formula	space group	case	method	result	experiment
ZrIrBi	F-43m	-	r2SCAN+rVV10	volumetric mass density 12.35 g/cc; formation energy ΔEcp relative to the most competing phases -144 meV per atom; cohesive energy Ec 6.15 eV atom⁻¹	-
Ti2Li	I4/mmm	-	DFT-PBEsol	volumetric mass density 3.200 g/cc; mean nearest-neighbor separation 2.731 Å; unit-cell edge length a 2.755 Å; lattice parameter c 14.04 Å; Li-site bond length averaged over the 8 nearest neighbours 2.986 Å	-
SrZn₂As₂	P6₃/mmc	-	DFT (r2SCAN)	volumetric mass density 4.64 g/cc; cohesive energy Ec 2.73 eV atom⁻¹	-
Lu₂OsIr	Fm-3m	non-spin-polarized	DFT-PBE	volumetric mass density 16.19 g/cc; cohesive energy Ec 6.55 eV atom⁻¹; electronic density of states at the Fermi level N(EF) 0.48 per eV per atom	-
Heusler compound Ru₂CrSi	-	-	DFT (r2SCAN)	volumetric mass density 9.22 g/cc; formation energy ΔEcp relative to the most competing phases -189 meV per atom; cohesive energy Ec 5.71 eV atom⁻¹	-
Y2MnFe3	R-3m	-	DFT (r2SCAN)	volumetric mass density 6.42 g/cc; formation energy ΔEcp relative to the most competing phases 98 meV per atom; cohesive energy Ec 4.18 eV atom⁻¹; electronic density of states at the Fermi level N(EF) 0.84 per eV per atom	-
Tl₃BO₃	P6₃/m	-	r2SCAN+rVV10	volumetric mass density 8.26 g/cc; formation energy ΔEcp relative to the most competing phases -38 meV per atom; cohesive energy Ec 4.59 eV atom⁻¹	-
NaCaBi	P-62m	-	r2SCAN+rVV10	volumetric mass density 5.02 g/cc; formation energy ΔEcp relative to the most competing phases -30 meV per atom; cohesive energy Ec 2.80 eV atom⁻¹	-
Zr₄Ir₇Sn₆	Im-3m	-	DFT-PBE	volumetric mass density 12.60 g/cc; cohesive energy Ec 6.10 eV atom⁻¹; electronic density of states at the Fermi level N(EF) 0.32 per eV per atom	-
InGePN₄	I-4	-	DFT (r2SCAN)	volumetric mass density 5.24 g/cc; formation energy ΔEcp relative to the most competing phases -97 meV per atom; cohesive energy Ec 4.46 eV atom⁻¹	-
LiNi₄O₄F	I4/mmm	-	r2SCAN+U	volumetric mass density 5.96 g/cc; formation energy ΔEcp relative to the most competing phases 42 meV per atom	-
Fe₆O(PO₄)₄(OH)₂·H₂O	C2	-	r2SCAN+U	volumetric mass density 3.61 g/cc; formation energy ΔEcp relative to the most competing phases 14 meV per atom	Fe3(PO4)2(OH)2 (barbosalite, P21/c): density 3.6 g/cm³ (natural mineral, minor Mn)
Ca₃La₃Sb₄	Cmmm	-	DFT (r2SCAN)	volumetric mass density 5.25 g/cc; formation energy ΔEcp relative to the most competing phases 37 meV per atom; cohesive energy Ec 4.05 eV atom⁻¹; electronic density of states at the Fermi level N(EF) 0.21 per eV per atom	-
CsFeCr₄Se₈	C2/m	-	DFT (r2SCAN)	volumetric mass density 5.46 g/cc; cohesive energy Ec 3.68 eV atom⁻¹; electronic density of states at the Fermi level N(EF) 0.079 per eV per atom	-
Li₄SrEuPb₂	R-3m	-	DFT (r2SCAN)	volumetric mass density 6.10 g/cc; formation energy ΔEcp relative to the most competing phases 1 meV per atom; cohesive energy Ec 2.49 eV atom⁻¹; electronic density of states at the Fermi level N(EF) 0.10 per eV per atom	-
alpha-FeF₃	-	-	DFT-PBE	volumetric mass density 3.28 g/cc; formation energy ΔEcp relative to the most competing phases -195 meV per atom; cohesive energy Ec 4.29 eV atom⁻¹	density 3.5 g/cm³, cohesive energy 4.25 eV per atom (heats of formation)
TlAsTe₂	R-3m	-	r2SCAN+rVV10	volumetric mass density 7.33 g/cc; cohesive energy Ec 2.73 eV atom⁻¹	-
Ba₂P₂S₆	P2₁/c	-	r2SCAN+rVV10	volumetric mass density 3.44 g/cc; formation energy ΔEcp relative to the most competing phases -65 meV per atom; cohesive energy Ec 4.40 eV atom⁻¹	-
Ti₄H₅	R-3m	-	DFT (r2SCAN)	volumetric mass density 4.01 g/cc; formation energy ΔEcp relative to the most competing phases 35 meV per atom; cohesive energy Ec 3.81 eV atom⁻¹; electronic density of states at the Fermi level N(EF) 0.67 per eV per atom	-
Ag₅Au₃S₄	R-3m	-	DFT (r2SCAN)	volumetric mass density 8.55 g/cc; formation energy ΔEcp relative to the most competing phases -11 meV per atom; cohesive energy Ec 3.18 eV atom⁻¹	-
Mg₂PtBe	P6₃/mmc	-	r2SCAN+rVV10	volumetric mass density 6.57 g/cc; formation energy ΔEcp relative to the most competing phases 95 meV per atom; cohesive energy Ec 3.90 eV atom⁻¹; electronic density of states at the Fermi level N(EF) 0.41 per eV per atom	-
Ba₄Bi₂I	I-42d	-	DFT (r2SCAN)	volumetric mass density 5.97 g/cc; cohesive energy Ec 3.30 eV atom⁻¹; electronic density of states at the Fermi level N(EF) 0.54 per eV per atom	-
Na₂FeO₄	Fd-3m	-	DFT (r2SCAN)	volumetric mass density 3.22 g/cc; formation energy ΔEcp relative to the most competing phases 51 meV per atom; cohesive energy Ec 4.02 eV atom⁻¹	-
pyrargyrite Ag₃SbS₃	R3c	-	DFT-PBEsol	volumetric mass density 6.03 g/cc	density 5.85 g/cm³
CsCl-type SbIn	-	-	DFT-PBEsol	volumetric mass density 7.580 g/cc; mean nearest-neighbor separation 3.229 Å; unit-cell edge length a 3.728 Å; Sb-site bond length averaged over the 8 nearest neighbours 3.229 Å	SbIn (zincblende, F-43m): density 5780 kg/m³ (298 K)
PtInGa	P4/nmm	-	DFT (r2SCAN)	volumetric mass density 10.71 g/cc; formation energy ΔEcp relative to the most competing phases 17 meV per atom; cohesive energy Ec 4.24 eV atom⁻¹; electronic density of states at the Fermi level N(EF) 0.35 per eV per atom	-
W₂Fe₅Al₃	R-3m	-	DFT (r2SCAN)	volumetric mass density 9.41 g/cc; cohesive energy Ec 5.10 eV atom⁻¹; electronic density of states at the Fermi level N(EF) 0.44 per eV per atom	-
KPdBr₄F	P4/mcc	-	r2SCAN+rVV10	volumetric mass density 4.24 g/cc; cohesive energy Ec 2.65 eV atom⁻¹; electronic density of states at the Fermi level N(EF) 0.69 per eV per atom	-
CaGa₂I₄	Cmmm	-	r2SCAN+rVV10	volumetric mass density 4.29 g/cc; formation energy ΔEcp relative to the most competing phases 76 meV per atom; cohesive energy Ec 2.95 eV atom⁻¹	-
Li2CaSiO4	I-42m	-	r2SCAN+rVV10	volumetric mass density 3.00 g/cc; formation energy ΔEcp relative to the most competing phases -27 meV per atom; cohesive energy Ec 5.66 eV atom⁻¹	-
Mn5Rh4Te5	I-4	-	DFT (r2SCAN)	volumetric mass density 7.80 g/cc; cohesive energy Ec 3.96 eV atom⁻¹; electronic density of states at the Fermi level N(EF) 0.33 per eV per atom	-
Ba2BiScO6	Fm-3m	-	DFT (r2SCAN)	volumetric mass density 7.04 g/cc; formation energy ΔEcp relative to the most competing phases -98 meV per atom; cohesive energy Ec 5.42 eV atom⁻¹	-